Crystal & Symmetry & System & Theory & Remark & Result \\
\hline
rhombohedral CdAl$_4$P$_4$Se & No. 160 & neutral aluminum vacancy defect (VAl), Wyckoff position 3a at (0, 0, 0.59), Al-rich limit & r2SCAN meta-GGA & ends as Se on Al's site beside a vacancy of Se & ΔE$_f$ without atomic relaxation 5.45 eV; change in total magnetic moment 1 μ_B \\
monoclinic Ag$_3$Ni(PO$_4$)$_2$ & No. 12 & - & r2SCAN+U & - & volume dependence of the magnetic moment, ∂ln m/∂ln V 0.08; K 115 GPa \\
tetragonal Sc$_4$NiCu$_3$ & No. 123 & neutral antisite nickel on the copper sublattice (NiCu) (site 2 of 2), supercell of 32 atoms & HISS & - & density of states within about 0.4 eV of the Fermi energy 0.535 states/eV per atom \\
hexagonal Cr$_4$GeAsN$_2$ & No. 187 & - & r2SCAN meta-GGA & - & volume dependence of the magnetic moment, ∂ln m/∂ln V 1.09; K 157 GPa \\
rhombohedral Y$_2$SiBr$_2$ & No. 166 & - & rVV10 & - & formation energy from the elements -1.56 eV/atom \\
rhombohedral BeCdZn$_2$S$_4$ & No. 160 & - & SevenNet-0 (machine-learned potential) & - & lowest optical-branch frequency at the BZ center (negative for an imaginary mode) 46.33 cm-1 \\
monoclinic LiBa$_3$CeMgCd$_4$As$_7$ & No. 6 & - & r2SCAN meta-GGA & - & formation energy from the elements -0.96 eV/atom \\
Ga–O glass (40 at.% Ga and 60 at.% O) & - & silver at an interstitial site (Ag$_{\mathrm{i}}$), avg. over sites & HSE06 hybrid DFT & this method failed its lab check; a learned potential made the glass; only 3 of 6 sites gave a value & trap level E$_t$ − E$_v$ (+/-) 3.72 eV; trap depth E$_c$ − E$_t$ (+/-) 0.01 eV \\
orthorhombic Cs$_2$AgBi & No. 63 & - & r2SCAN+rVV10 & - & calculated direct gap E$_g$,dir with spin-orbit coupling included 1.21 eV \\
K3PbIrO6 & R-3c & - & r2SCAN shifted to the HSE06 gap & - & calculated absorption onset relative to the band gap 0.16 eV; optical absorption edge at 10 μm⁻¹ (direct transitions only) 2.09 eV; theoretical maximum power conversion efficiency of a 0.5 μm thick solar cell from direct absorption 22.3 % \\
monoclinic InGaSn$_3$ & No. 11 & - & r2SCAN meta-GGA & - & C11 51.2 GPa; C12 32.5 GPa; C13 37.8 GPa; C22 64.7 GPa; C23 29.2 GPa; C33 45.2 GPa \\
rhombohedral GaAlNP & No. 160 & - & rVV10 & - & calculated energy band gap 0.00 eV \\
AgZn2AlTe4 & I-42m & Te vacancy, in the growth that favours it most & r2SCAN+rVV10 with HSE06 band edges & - & defect formation energy of the +2 charge state for E$_F$ at the valence band edge 1.60 eV; defect formation energy of the +1 charge state for E$_F$ at the valence band edge 2.74 eV; defect formation energy of the 0 charge state for E$_F$ at the valence band edge 2.42 eV; defect formation energy of the -1 charge state for E$_F$ at the valence band edge 3.88 eV; defect formation energy of the -2 charge state for E$_F$ at the valence band edge 5.47 eV; defect formation energy of the -3 charge state for E$_F$ at the valence band edge 8.08 eV \\
rhombohedral Ga$_4$AlN$_4$Sb & No. 160 & - & PET-OMAD-S (machine-learned potential) & - & lowest optical-branch frequency at the BZ center (negative for an imaginary mode) 22.90 cm-1 \\
Cs2HgH2Br6 & C2/m & - & r2SCAN+rVV10 & - & principal EFG component V$_{zz}$ at the Cs site 3.52 ×10²¹ V/m²; η$_Q$(Cs) 0.69; absolute value of the nuclear quadrupole coupling constant of cesium 0.292 MHz; highest-frequency Cs NQR line 0.059 MHz; principal EFG component V$_{zz}$ at the H site 1.68 ×10²¹ V/m²; η$_Q$(H) 0.04 \\
triclinic BaCuPd$_2$F$_8$ & No. 2 & - & r2SCAN meta-GGA & - & cell volume per atom 14.9 Å^3/atom \\
orthorhombic Sr$_3$BCNCl$_2$ & No. 62 & - & r2SCAN meta-GGA & - & electron Fröhlich parameter α$_e$ 2.33; e⁻ polaron binding energy 96 meV; electron-polaron mass m$_{pol}$ 1.0 mₑ; average LO phonon energy 40 meV \\
SbSiTe3 & R-3, No. 148 & - & HSE06 + spin-orbit coupling & - & intrinsic electrical conductivity divided by the relaxation time at 600 K 0.0054 ×10¹⁸ per Ω m s; intrinsic electrical conductivity divided by the relaxation time at 900 K 0.088 ×10¹⁸ per Ω m s \\
monoclinic Ba$_2$SiSe$_2$S$_2$ & No. 11 & - & r2SCAN+rVV10 & - & calculated energy band gap 3.15 eV \\
rhombohedral Ba$_6$SnNb$_4$O$_{18}$ & No. 166 & antisite tin on the niobium sublattice (SnNb), 6c site (0, 0, 0.28) & HSE06 hybrid DFT & further charges may be stable & trap level E$_t$ − E$_v$ (+/0) 0.30 eV; trap depth E$_c$ − E$_t$ (+/0) 4.47 eV; trap level E$_t$ − E$_v$ (0/-) 0.54 eV; trap depth E$_c$ − E$_t$ (0/-) 4.22 eV \\
tetragonal Zr$_2$Co$_2$Au & No. 127 & - & EAM (force field) & doubtful: it relaxed to a cell whose proportions differ from the given one's by over 8% & elastic tensor component C$_{44}$ 72.30 GPa; ν$_{VRH}$ 0.396; polycrystalline longitudinal sound velocity 4.492 km/s; polycrystalline transverse sound velocity 1.864 km/s; θ$_D$^el 243.8 K \\
orthorhombic AgHg$_2$BS$_4$ & No. 31 & - & HSE06 hybrid DFT & - & calculated energy band gap 1.64 eV \\
CaTe3O8 & C2/c & interstitial H, in the growth that favours it most & r2SCAN with HSE06 band edges & further charges may be stable & formation energy ΔE$_f$ with the Fermi level at the center of the bandgap 0.37 eV \\
orthorhombic BaCa$_2$Au & No. 71 & - & r2SCAN meta-GGA & - & DOS at the Fermi level 0.82 per eV per atom \\